Computed values

Compound	Symmetry	Functional	Result
CdO	Fm-3m	GGA-PBEsol	volume of the conventional unit cell 105.2 Å³; number of atoms in the cell 8
HfTaMn	Imma	r²SCAN	unit-cell volume (12 atoms) 207.7 Å³
Ca<sub>2</sub>Y<sub>3</sub>LuO<sub>8</sub>	Cm	GGA-PBEsol	conventional cell volume 383.3 Å³; number of atoms in the cell 28
TaNi<sub>2</sub>Si<sub>2</sub>	I4/mmm	WC	cell volume V 126.8 Å³; number of atoms in the cell 10